DFT results

We ran r²SCAN on La₄RuCu (C2/c) and found that its wavelength of the reflectance dip is 410 nm and its reflectivity at the dip wavelength is 45 %.
We ran r2SCAN+U on CsLiPuCl₅ (C2/c) and found that its energy above the convex hull is 28 meV/atom and its crystallographic density Dx is 3.45 g/cm^3.
When ordered Mg₀.₅Cd₀.₅S (P3m1) is calculated with r2SCAN+rVV10, the formation energy ΔEcp relative to the most competing phases is 29 meV/atom.
We ran r²SCAN on yttrium oxytungstate (001) (P2/c) (outermost layer half a layer of Y, subsurface 2 O) and found that its E_surf is 1.20 J/m².
We ran r2SCAN+U on rutile manganese(IV) oxide (at T = 300 K) and found that its cubic anharmonic force as a percentage of the harmonic force at classical thermal displacements is 12, its percent of heat-carrying phonon scattering due to four-phonon processes is 3 and its Wigner coherence term as a percentage of total κL is 0.00.
We ran r2SCAN+rVV10 with HSE06 band edges on the AgInS₂(101) (I4̄2d)/CuAlSe₂(103) (I4̄2d) interface and found that its ΔEv (AgInS₂ relative to CuAlSe₂) is -0.0603 eV and its ΔEc (AgInS₂ relative to CuAlSe₂) is -0.916 eV.
When YBi3O6 (Fmm2) is calculated with r²SCAN, the magnetic moment per atom is 0.00 μB per atom.
When InGeS₃ (C2/m) (at T = 300 K) is calculated with r2SCAN+rVV10, the frequency below which phonons contribute 50% of κL in 100 nm grains is 78 cm-1 and the frequency below which phonons contribute 90% of κL in 100 nm grains is 189 cm-1.
When ordered Ge₀.₂₅Sn₀.₇₅O₂ (P2/m) is calculated with rigid-ion Morse (force field), the volume per atom is 11.3 A^3/atom.
When MgAgAuGa (F4̄3m) is calculated with r²SCAN, the formation energy from the elements is -0.27 eV atom⁻¹.
When Ti₂Pd/4H-SiC(0001̄) is calculated with r2SCAN with HSE06 band edges (remark: this method failed its lab check), the n-type SBH is 0.97 eV and the p-type SBH is 2.17 eV.
We ran HSE on Na₂BaAu₄ (I4/mmm) and found that its theoretical band gap Eg is 0.00 eV.
We ran HSE on LaMgAl4 (F-43m) and found that its volume per atom is 20.9 A^3/atom.
We ran r2SCAN + spin-orbit coupling on free carriers (electrons) in Rb₄SnO₄ (P1̄) and found that its maximum S²σ/τ at 300 K is 2.7 ×10¹⁰ W/(m K² s), its maximum S²σ/τ at 600 K is 7.4 ×10¹⁰ W/(m K² s) and its maximum S²σ/τ at 900 K is 13 ×10¹⁰ W/(m K² s).
We ran r²SCAN on Eu₃Ir₂H₁₂ (P3̄m1) and found that its mean Bader charge on europium atoms is 1.52 e, its mean Bader charge on iridium atoms is -0.01 e and its mean Bader charge on hydrogen atoms is -0.38 e.
We ran r²SCAN on Ti3SiCN (P-3m1) and found that its spectral width of the hyperbolic regime is 0.00 eV and its mean ε2 over 800–2500 nm (interband only, no Drude term) is 45.
We ran r²SCAN on hafnium indium carbide (R3̄m) and found that its ρλ figure of merit for basal-plane transport is 14.79 10⁻¹⁶ Ω m² and its c-axis resistivity–mean free path product is 73.24 10⁻¹⁶ Ω m².
When Pd3AuO6 (Cmmm) is calculated with r²SCAN, the formation energy from the elements is -0.40 eV atom⁻¹.
When amorphous Ni-Zr-P alloy (27 at.% Zr and 25 at.% P, balance Ni) is calculated with r²SCAN (remark: a learned potential made the glass), the mass density ρm is 7.15 g/cm^3.
When SrAc₂H₄S₂ (I4/mmm) is calculated with r²SCAN, the electric field gradient (EFG) Vzz at strontium nuclei is -0.144 ×10²¹ V/m², the quadrupole asymmetry parameter for strontium is 0.00, the magnitude of the Sr quadrupole coupling constant is 1.06 MHz, the highest ν_NQR(Sr) is 0.177 MHz, the electric field gradient (EFG) Vzz at actinium nuclei is 9.65 ×10²¹ V/m² and the quadrupole asymmetry parameter for actinium is 0.00.
When NiAs-type NbS (P63/mmc) (-1.5% biaxial strain in the (10-10) plane) is calculated with MACE-MPA-0 (machine-learned potential), the frequency of the lowest Γ-point optical mode (negative values denote imaginary frequencies) is 137.6 cm-1.
We ran r2SCAN+U on SrCo₂(AsO₄)₂ (R3̄) and found that its average on-site IFC (Sr) is 44 N/m, its average on-site IFC (Co) is 188 N/m, its average on-site IFC (As) is 769 N/m and its average on-site IFC (O) is 250 N/m.
We ran r²SCAN on YCoRuSi₂ (I4̄m2) and found that its unscreened Drude plasma energy is 4.68 eV, its smallest principal Drude plasma energy ħω_p is 3.99 eV, its ħω of the lowest plasmon is 17.81 eV, its localised surface plasmon Q factor (−ε1/ε2) for 633 nm light is 0.00, its total solar absorptance of an opaque surface is 47 % and its light transmittance τv of a 10 nm layer is 32 %.
When Sr₃Pt₂Sn₄ (C2/m) is calculated with r²SCAN, the real part of the dielectric constant at a wavelength of 633 nm is 0.89 and the imaginary permittivity ε″ at 633 nm is 13.